First-principles data

compound  symmetry  method  unit cell volume (hexagonal axes) [Å³]  number of atoms in the cell  volume per atom [Å³]
cadmium zinc sulfide Cd3Zn4S7  R3m, rhombohedral  SevenNet-l3i5 (machine-learned potential)  952.0  42  22.67